DFT results

Q: What does DFT-r2SCAN give for the 121Sb nuclear gamma resonance (NGR) spectrum of cubic La21Cr8C12Sb7 (space group Fm-3m, no. 225)?
A: The mean IS (vs. InSb) is 1.37 mm/s.

Q: What does DFT-r2SCAN give for the 121Sb nuclear gamma resonance (NGR) spectrum of monoclinic RhPd2Sb4 (space group C2/m, no. 12)?
A: The mean IS (vs. InSb) is -0.60 mm/s.

Task: estimate the r2SCAN+rVV10 result for the 121Sb Mössbauer spectrum of SrZnSb2 (space group P4/nmm).
Answer: mean IS (vs. InSb) -0.23 mm/s

Task: estimate the r2SCAN+rVV10 result for the 121Sb nuclear gamma resonance (NGR) spectrum of tetragonal Ba2MgAu4Sb3 (space group P-4m2, no. 115).
Answer: mean IS (vs. InSb) 0.41 mm/s

Q: What does r2SCAN+rVV10 give for the 121Sb nuclear gamma resonance (NGR) spectrum of orthorhombic Ba3Sb2F (space group Cmcm, no. 63)?
A: The mean IS (vs. InSb) is 0.49 mm/s.

Q: What does r2SCAN+rVV10 give for the 121Sb nuclear gamma resonance (NGR) spectrum of monoclinic Rb3Au2TlSb2 (space group Pm, no. 6)?
A: The mean IS (vs. InSb) is 0.38 mm/s.